Calculated properties

compound & symmetry & theory & cell volume per atom [Å^3/atom] \\
\hline
Y$_{2}$Si (yttrium silicide) & #140 & MACE-MPA-0 (machine-learned potential) & 25.5 \\